Formula	Symmetry	System	Method	Electron work function [eV]
BaAu2Ga2 (100)	I4/mmm	6.8-Å-thick slab	HSE06	3.24
Ba3FeIr2O9 (0001)	P6_3/mmc	terminated by Fe over 3 O	r2SCAN	2.88